DFT results

[r2SCAN+rVV10] Cm2SiCl2 (#164): hull distance = 44 meV/atom, cohesive energy of the solid = 4.83 eV/atom, theoretical density = 7.22 g/cm3, M_tot = 0.00 μB per formula unit, SOC-corrected formation energy = -1.659 eV/atom
[r2SCAN+rVV10] K2TiPo3 (#15): hull distance = 13 meV/atom, cohesive energy of the solid = 3.17 eV/atom, theoretical density = 5.48 g/cm3, SOC-corrected formation energy = -0.747 eV/atom
[r2SCAN+U] CsCe(CO3)2 (C2/c): hull distance = 0.0 meV/atom, theoretical density = 4.19 g/cm3
[DFT-r2SCAN] CrAmOS2 (#12): hull distance = 0.0 meV/atom, cohesive energy of the solid = 4.91 eV/atom, theoretical density = 7.54 g/cm3, SOC-corrected formation energy = -2.033 eV/atom
[r2SCAN+U] Ca2AlTiO5 (#9): hull distance = 13 meV/atom, theoretical density = 3.50 g/cm3
[r2SCAN+rVV10] C10H10O6 (C2/c): hull distance = 218 meV/atom, cohesive energy of the solid = 5.00 eV/atom, theoretical density = 1.67 g/cm3
[r2SCAN+rVV10] C17H12N2O4 (#2): hull distance = 322 meV/atom, cohesive energy of the solid = 5.26 eV/atom, theoretical density = 1.49 g/cm3
[r2SCAN+rVV10] TlIn5S6 (#11): hull distance = 0.0 meV/atom, cohesive energy of the solid = 3.55 eV/atom, theoretical density = 5.36 g/cm3, SOC-corrected formation energy = -0.695 eV/atom